Crystal	Space group	Case	Method	Remark	Result
RbOsF$_8$	P4/nmm	-	r2SCAN meta-GGA	-	T$_N$ 3.7 K; MFA critical temperature T$_c$ 9.4 K; Weiss temperature θ$_W$ -7.7 K; width of the magnon spectrum 5.3 meV; spin-wave velocity v$_{sw}$ (maximum) 3.3 km s⁻¹; minimum spin-wave velocity 0.84 km s⁻¹
Hf2WTiC4	R3m	O substituting for C (next to 3 Hf and 3 W), 1 in 16	r2SCAN meta-GGA	-	density of states within about 0.4 eV of the Fermi energy 0.197 states/eV per atom
Hf2Co3IrIn2	Pn-3m	u: 6.1, double counting: fixed, bands: r2scan, kelvin: 600	r²SCAN+DMFT at 600 K with U = 6.1 eV and a fixed double counting, paramagnetic	-	PM-state E$_{gap}$ (DMFT) 0.0 eV; largest long-lived local moment along one axis in paramagnetic DMFT 0.53 μ_B; largest single-axis instantaneous local moment from dynamical mean-field theory 1.45 μ_B
Sc$_2$SnO$_2$	I4/mmm	-	r2SCAN meta-GGA	metallic, and in good metals electrons carry most of the heat	bulk/shear modulus ratio 2.44; longitudinal acoustic velocity 5.15 km s⁻¹; transverse sound velocity 2.65 km s⁻¹; average elastic wave velocity v$_m$ 2.97 km s⁻¹; Θ$_D$ 343 K; amorphous limit of the lattice thermal conductivity 0.88 W/m-K
Fe$_2$Co	P$\bar{3}$m1	-	r2SCAN meta-GGA	-	resistivity–mean free path product along the worst axis 11.2 ×10⁻¹⁶ Ω m²; spin polarisation of the current 79 %
CsMgZnCl$_5$	C2/c	-	r²SCAN+rVV10	-	Cs 5p orbital occupancy per atom 6.0; band center ε_5p − E$_{VBM}$ of occupied Cs states -5.49 eV; Zn 3d orbital occupancy per atom 10; band center ε_3d − E$_{VBM}$ of occupied Zn states -4.78 eV; Cl 3p orbital occupancy per atom 5.7; band center ε_3p − E$_{VBM}$ of occupied Cl states -1.18 eV
Na4Sn2Si3O12	R-3c	-	r2SCAN meta-GGA	-	Si–O nearest-neighbor distance 1.62 Å; Sn–O nearest-neighbor distance 2.01 Å; Na–O nearest-neighbor distance 2.43 Å
V$_{10}$Mo	C2/m	-	r2SCAN meta-GGA	-	N(E$_F$) 1.27 per eV per atom
YPd2Sn	P21/m	-	r2SCAN meta-GGA	-	shear modulus 28.9 GPa; elastic modulus (E) 78.7 GPa; Poisson's ratio ν 0.36; theoretical density 8.93 g/cm³; bulk modulus −V(∂P/∂V) 83.4 GPa; universal elastic anisotropy (A$_U$) 2.0
hafnon (HfSiO$_4$)	-	+2% biaxial strain in the (110) plane	HSE06+BSE	-	binding energy E$_b$ of the lowest-energy direct exciton 0.967 eV; photon energy of the first optically allowed exciton resonance 6.519 eV; index of refraction n at a wavelength of 589 nm accounting for electron-hole attraction 2.021
InGa2P3	Cmc21	+1.2% biaxial strain in the (100) plane	GFN1-xTB (tight binding)	-	ΔE vs. the undeformed cell 2.922 meV per atom; mean in-plane stress σ$_∥$ (positive = tensile) 1.673 GPa
NpAl$_4$	Imma	-	r2SCAN meta-GGA	-	N(E$_F$) 0.28 per eV per atom
Cu$_4$GaGe	Imma	-	r2SCAN meta-GGA	-	Cu 3d orbital occupancy per atom 9.7; copper 3d band centre (filled states only, Fermi level at zero) -3.52 eV; Ga 4s orbital occupancy per atom 1.2; gallium 4s band centre (filled states only, Fermi level at zero) -7.28 eV; Ga 4p orbital occupancy per atom 2.7; gallium 4p band centre (filled states only, Fermi level at zero) -4.20 eV
Fe7Ni	R-3m	neutral Ni vacancy, 32-atom cell	OFR2	-	density of states within about 0.4 eV of the Fermi energy 0.905 states/eV per atom; spin polarization around the Fermi energy -3.03 %; net spin magnetisation per cell 70.67 μ_B; largest local spin magnetic moment μ$_{spin}$ 2.654 μ_B
ScZr2Ru3	P4/mmm	-	r2SCAN meta-GGA	-	11 component of the elastic stiffness tensor in Voigt notation 349 GPa; 12 component of the elastic stiffness tensor in Voigt notation 99.0 GPa; 13 component of the elastic stiffness tensor in Voigt notation 93.8 GPa; 33 component of the elastic stiffness tensor in Voigt notation 337 GPa; 44 component of the elastic stiffness tensor in Voigt notation 65.8 GPa; 66 component of the elastic stiffness tensor in Voigt notation 67.6 GPa
Zr6MnSe2	P-62m	-	r²SCAN+SOC	-	spin magnetization 0.13 T